Simulation summary

formula; space group; case; method; remark; result
sinoite (Si₂ON₂); -; sodium dopant on a silicon site (Na_Si); DD-RSH-CAM; further charges may be stable; "transition level above valence band (+3/+1) 2.17 eV; transition level below conduction band (+3/+1) 5.97 eV; transition level above valence band (+1/-1) 3.06 eV; transition level below conduction band (+1/-1) 5.07 eV; transition level above valence band (-1/-2) 3.57 eV; transition level below conduction band (-1/-2) 4.56 eV"
CsCeNb2O7; P4/mmm; -; r2SCAN+U; -; electron mass (in the ab plane) 0.38 m_e
C₉H₁₄CuF₃O₃S; P1̄; -; r2SCAN+rVV10; -; bulk modulus 13 GPa
C₆H₄BO₂Cl; C2/c; -; r2SCAN+rVV10 shifted to the HSE06 gap; -; "refractive index at 589 nm (nearly perpendicular to the ab plane) 1.53; refractive index at 589 nm (at 6° from a) 1.86; refractive index at 589 nm (along b) 2.00"
I-42d CdSnAs2(101) on I-42d ZnSnSb2(101); -; -; r2SCAN+rVV10; -; "work of separation 1.28 J/m²; shortest distance across 2.46 Å; interface dipole 0.06 eV"
Ba₂RuRhGe₂; P4̄m2; -; PET-OMat-S (machine-learned potential); -; lowest optical phonon at the zone centre (negative if imaginary) 86.86 cm⁻¹
NiGe; P4/nmm; -; DFT-r2SCAN; -; "reflectance (450 nm) 51 %; reflectance (550 nm) 55 %; reflectance (633 nm) 60 %; reflectance (650 nm) 60 %"
SrN₂O₆ (100) on a MgTiO₃ (101̄4) substrate; -; -; r2SCAN+rVV10 with HSE06 band edges; -; "valence offset (film less substrate) -0.96 eV; conduction offset (film less substrate) -0.45 eV"